Simulation summary

| Crystal | Space group | Functional | Unit cell volume (hexagonal axes, 15 atoms) [Å³] |
|---|---|---|---|
| Nb$_4$Ti | R$\bar{3}$m, #166 | r2SCAN+SOC | 267.4 |